Computed values

We ran DFT-r2SCAN on Ba2SrAl (P4/mmm, no. 123) and found that its avg. Bader vol. (Ba) is 38.3 Å³, its avg. Bader vol. (Sr) is 65.4 Å³ and its avg. Bader vol. (Al) is 51.4 Å³.
We ran DFT-r2SCAN on Ce3In5 (Cmcm, no. 63) and found that its avg. Bader vol. (Ce) is 24.6 Å³ and its avg. Bader vol. (In) is 30.7 Å³.
When C32H16Cl2GeN8 (P-1, no. 2) is calculated with r²SCAN+rVV10, the avg. Bader vol. (Ge) is 7.2 Å³, the avg. Bader vol. (C) is 9.6 Å³, the avg. Bader vol. (N) is 14.7 Å³, the avg. Bader vol. (H) is 6.7 Å³ and the avg. Bader vol. (Cl) is 34.1 Å³.
When Ca2ScRh7As3 (I-4m2) is calculated with DFT-r2SCAN, the avg. Bader vol. (Ca) is 12.9 Å³, the avg. Bader vol. (Sc) is 9.6 Å³, the avg. Bader vol. (Rh) is 19.2 Å³ and the avg. Bader vol. (As) is 18.3 Å³.
When Y4Sc3 (R-3, no. 148) is calculated with DFT-r2SCAN, the avg. Bader vol. (Y) is 26.8 Å³ and the avg. Bader vol. (Sc) is 33.3 Å³.
We ran DFT-r2SCAN on Co2NiRh (I4/mmm, no. 139) and found that its avg. Bader vol. (Co) is 10.5 Å³, its avg. Bader vol. (Ni) is 10.9 Å³ and its avg. Bader vol. (Rh) is 15.0 Å³.
When Ca3NiZn3 (C2/m, no. 12) is calculated with DFT-r2SCAN, the avg. Bader vol. (Ca) is 16.1 Å³, the avg. Bader vol. (Ni) is 22.8 Å³ and the avg. Bader vol. (Zn) is 29.8 Å³.
We ran r²SCAN+rVV10 on (NH4)2Pd(C2O4)2·2H2O (P2_1/c, no. 14) and found that its avg. Bader vol. (N) is 15.2 Å³, its avg. Bader vol. (H) is 2.4 Å³, its avg. Bader vol. (Pd) is 19.2 Å³, its avg. Bader vol. (C) is 4.7 Å³ and its avg. Bader vol. (O) is 16.2 Å³.
When Nb3VC2As2 (P3m1, no. 156) is calculated with DFT-r2SCAN, the avg. Bader vol. (Nb) is 12.4 Å³, the avg. Bader vol. (V) is 9.0 Å³, the avg. Bader vol. (C) is 11.8 Å³ and the avg. Bader vol. (As) is 20.0 Å³.
We ran DFT-r2SCAN on Ho4Ni13C4 (Cmmm, no. 65) and found that its avg. Bader vol. (Ho) is 14.7 Å³, its avg. Bader vol. (Ni) is 12.8 Å³ and its avg. Bader vol. (C) is 9.3 Å³.
When Co3S4 (Fd-3m) is calculated with DFT-r2SCAN, the avg. Bader vol. (Co) is 10.2 Å³ and the avg. Bader vol. (S) is 18.7 Å³.
We ran DFT-r2SCAN on Ti4Nb3Al9 (P4/mmm, no. 123) and found that its avg. Bader vol. (Ti) is 11.8 Å³, its avg. Bader vol. (Nb) is 20.1 Å³ and its avg. Bader vol. (Al) is 16.8 Å³.
We ran r²SCAN+U+rVV10 on Rb2MnBr4 (I4/mmm, no. 139) and found that its avg. Bader vol. (Rb) is 29.6 Å³, its avg. Bader vol. (Mn) is 11.9 Å³ and its avg. Bader vol. (Br) is 39.8 Å³.
We ran r²SCAN+rVV10 on Ba6PdAs2N (P2_1/c, no. 14) and found that its avg. Bader vol. (Ba) is 31.5 Å³, its avg. Bader vol. (Pd) is 40.5 Å³, its avg. Bader vol. (As) is 47.0 Å³ and its avg. Bader vol. (N) is 20.7 Å³.
We ran r²SCAN+rVV10 on C22H22CoN8O6S2 (P-1, no. 2) and found that its avg. Bader vol. (Co) is 9.5 Å³, its avg. Bader vol. (C) is 11.0 Å³, its avg. Bader vol. (O) is 16.6 Å³, its avg. Bader vol. (N) is 14.1 Å³, its avg. Bader vol. (H) is 5.4 Å³ and its avg. Bader vol. (S) is 5.0 Å³.
When EuYbI4 (P2/m, no. 10) is calculated with r²SCAN+rVV10, the avg. Bader vol. (Eu) is 21.9 Å³, the avg. Bader vol. (Yb) is 18.1 Å³ and the avg. Bader vol. (I) is 51.4 Å³.
When LaAuCd (P-62m, no. 189) is calculated with DFT-r2SCAN, the avg. Bader vol. (La) is 23.1 Å³, the avg. Bader vol. (Au) is 28.8 Å³ and the avg. Bader vol. (Cd) is 23.7 Å³.
We ran DFT-r2SCAN on LaAuInGa (F-43m, no. 216) and found that its avg. Bader vol. (La) is 21.3 Å³, its avg. Bader vol. (Au) is 26.5 Å³, its avg. Bader vol. (In) is 22.8 Å³ and its avg. Bader vol. (Ga) is 22.1 Å³.
When Am3Si4 (Immm, no. 71) is calculated with DFT-r2SCAN, the avg. Bader vol. (Am) is 23.1 Å³ and the avg. Bader vol. (Si) is 20.9 Å³.
When LaScRh (P4/nmm, no. 129) is calculated with DFT-r2SCAN, the avg. Bader vol. (La) is 25.8 Å³, the avg. Bader vol. (Sc) is 12.4 Å³ and the avg. Bader vol. (Rh) is 33.5 Å³.
We ran DFT-r2SCAN on NiAl2Si (Pnma) and found that its avg. Bader vol. (Ni) is 21.6 Å³, its avg. Bader vol. (Al) is 6.9 Å³ and its avg. Bader vol. (Si) is 20.3 Å³.
When NaCaAsO4 (Pnma, no. 62) is calculated with DFT-r2SCAN, the avg. Bader vol. (Na) is 8.5 Å³, the avg. Bader vol. (Ca) is 12.4 Å³, the avg. Bader vol. (As) is 7.9 Å³ and the avg. Bader vol. (O) is 17.6 Å³.
We ran DFT-r2SCAN on lithium sulphide (Pnma, no. 62) and found that its avg. Bader vol. (Li) is 3.6 Å³ and its avg. Bader vol. (S) is 36.1 Å³.
We ran DFT-r2SCAN on Ba3Al2Ge2 (C2/m, no. 12) and found that its avg. Bader vol. (Ba) is 31.0 Å³, its avg. Bader vol. (Al) is 28.2 Å³ and its avg. Bader vol. (Ge) is 38.4 Å³.